Hf3O3N2 (Cmcm), O-site vacancy (VO), site 8f at 0 0.04 0.12 / DD-RSH-CAM (remark: further charges may be stable) / (+/2+) CTL above the VBM 2.79 eV / (+/2+) CTL below the CBM 2.63 eV / (0/+) CTL above the VBM 3.43 eV / (0/+) CTL below the CBM 1.99 eV / (-/0) CTL above the VBM 4.84 eV / (-/0) CTL below the CBM 0.58 eV
TiNb2P (Cmcm) / r2SCAN / occupation n_3d per Ti atom 2.8 / band center ε_3d − EF of occupied Ti states -1.42 eV / occupation n_4d per Nb atom 4.4 / band center ε_4d − EF of occupied Nb states -2.17 eV / occupation n_3p per P atom 3.6 / band center ε_3p − EF of occupied P states -4.64 eV